rev-vdW-DF2 run on SbAs5S3Se6 (space group Cm), -3% uniaxial strain along [100] finished: calculated E_g^dir = 0.269 eV